DFT results

Hf3Pd4Sb4 [I-42m]
functional: r²SCAN
electron–LO-phonon coupling constant αe: 0.127
conduction-band polaron binding energy: 2.9 meV
electron polaron mass: 0.33 m_e
hole polaron coupling constant (Froehlich alpha): 0.148
hole-polaron binding energy Eb: 3.4 meV
hole polaron effective mass: 0.41 m_e

Mo2(PO4)3 [P-1]
functional: r²SCAN+U shifted to the HSE06 gap
calculated energy difference ΔE (absorption onset minus band gap): 0.00 eV
E_onset (direct absorption, α = 10/μm): 1.74 eV
α at 589 nm (direct transitions only): 1.7 per μm
limiting efficiency of a 0.5-micrometre-thick solar cell based on the direct absorption spectrum: 22.4 %